Formula; Symmetry; Functional; Remark; Result
CdMg3S4; Pm-3m, No. 221; r2SCAN+rVV10; -; total magnetic moment 0.00 μB per formula unit
BaGe; Cmcm; DFT (r2SCAN); -; net magnetic moment 0.00 μB/formula unit
CrBa2N3; P-1, No. 2; r2SCAN+rVV10; -; net moment 0.00 μB/formula unit
Hf3Mn2Fe; P4/mmm; DFT (PBEsol); other calculations of this phase find no net moment; net moment 1.26 μB/formula unit
MgEr6Ge2S14; P3, No. 143; DFT (r2SCAN); 4f moments left out; magnetic moment 0.00 μB/formula unit
Ni2B; I4/mcm; DFT (PBE); -; M_tot 0.00 μB per formula unit
Gd3Rh2Ag; P4/mmm; DFT (r2SCAN); -; net magnetic moment 21.59 μB per formula unit
Ce2LiBr8; C2/m, No. 12; r2SCAN+rVV10; -; magnetic moment 0.00 μB/formula unit
AlIrZr; P-62m, No. 189; DFT (r2SCAN); -; net magnetic moment 0.00 μB per formula unit
Cr8MnZn3Se16; R3m, No. 160; DFT (r2SCAN); -; magnetic moment 29.00 μB/formula unit
GaZn3Mo2; P6_3/mmc, No. 194; DFT (r2SCAN); -; M_tot 0.00 μB per formula unit
InMg4LaCa4; P4/m, No. 83; DFT (r2SCAN); -; magnetic moment 0.00 μB per formula unit
Co2CsTe2; Cmmm, No. 65; DFT (r2SCAN); -; magnetic moment 0.00 μB per formula unit
cubic perovskite strontium cobaltite; -; RPBE; -; magnetic moment per formula unit 2.38 μB
IrFe3; P4/mmm, No. 123; TM; -; magnetic moment per formula unit 9.00 μB
Ru3Ba4O10; Cmce, No. 64; r2SCAN+D4; in its own antiferromagnetic order; magnetic moment per formula unit 0.00 μB
ZrFe4Si2; P42/mnm; PBEsol+SOC; other calculations of this phase find no net moment; magnetic moment 3.02 μB per formula unit
Bi2Rh; I4/mmm, No. 139; r2SCAN+rVV10; -; total magnetic moment per formula unit 0.00 μB
Ti4GeN2; Cmcm, No. 63; DFT (r2SCAN); -; net moment 0.00 μB/formula unit
Nb2Al2O7; C2/m, No. 12; hybrid DFT (HSE06); -; magnetic moment 0.00 μB per formula unit
V4Cu2O11; C2/m, No. 12; r2SCAN+U+rVV10; -; net moment 0.00 μB/formula unit
Sr7Mg16PtP16; Cm; r2SCANh; -; net moment per formula unit 0.00 μB
Sc3LuO6; Ia-3, No. 206; PBE0; -; M_tot 0.00 μB per formula unit
Ru2Ti7B2; Cmmm, No. 65; DFT (r2SCAN); -; net magnetic moment 0.00 μB/formula unit
CuGdSi; P4/nmm, No. 129; BEEF-vdW; another spin order may be lower; net magnetic moment 7.19 μB per formula unit
Nb2O2Br3Cl; P1, No. 1; r2SCAN+D4; -; magnetic moment 0.00 μB per formula unit
Sn15Gd4Li; R-3m, No. 166; PBE+U; -; magnetic moment 0.00 μB/formula unit
CrTiCa2O6; P4/mmm, No. 123; PBE+U; another spin order may be lower; total magnetic moment 2.16 μB per formula unit
BiPbK; Imm2, No. 44; r2SCAN+rVV10; -; magnetic moment 0.00 μB/formula unit
SnLu2O4; Pmmn, No. 59; r2SCAN+rVV10; -; net moment 0.00 μB/formula unit
Bi2GaSc6; P-62m, No. 189; DFT (r2SCAN); -; magnetic moment 5.85 μB per formula unit
Cr3CaCs4Cl12; Im-3, No. 204; DFT (r2SCAN); -; magnetic moment per formula unit 12.0 μB